DFT results

- LaMg5Cu2 (Immm, #71): r²SCAN states at the Fermi level 0.56 per eV per atom
- TiRhPtAu (I-4m2): r²SCAN states at the Fermi level 0.49 per eV per atom
- PtRhSe4 (P2/m, #10): r2SCAN+rVV10 states at the Fermi level 0.25 per eV per atom
- V6AlSn (Pm-3, #200): r²SCAN states at the Fermi level 0.81 per eV per atom
- YSc2Cu (Pnma): r²SCAN states at the Fermi level 0.62 per eV per atom
- Hf2NbAl (P4/mmm, #123): r²SCAN states at the Fermi level 0.68 per eV per atom
- HfZr8 (I4/mmm, #139): r²SCAN states at the Fermi level 1.44 per eV per atom
- La4Ru2Pt (Cc, #9): r²SCAN states at the Fermi level 0.61 per eV per atom
- Rb4ScU3S8 (R-3m, #166): r2SCAN+rVV10 states at the Fermi level 0.18 per eV per atom
- Sc3InB4 (Pmmm, #47): r²SCAN states at the Fermi level 0.36 per eV per atom
- La2Mg2Zn15 (R-3m, #166): r²SCAN states at the Fermi level 0.23 per eV per atom
- Zr5RuSb2 (I4/mcm, #140): r²SCAN states at the Fermi level 0.96 per eV per atom
- AsTe (I4/mmm): r2SCAN+rVV10 states at the Fermi level 0.31 per eV per atom
- Ba3Cu4As4 (C2/m): r²SCAN states at the Fermi level 0.16 per eV per atom
- V3Ga2N (P4_132, #213): r²SCAN states at the Fermi level 0.45 per eV per atom
- Mg2Rh5ZnSi2 (P4/mbm, #127): r²SCAN states at the Fermi level 0.27 per eV per atom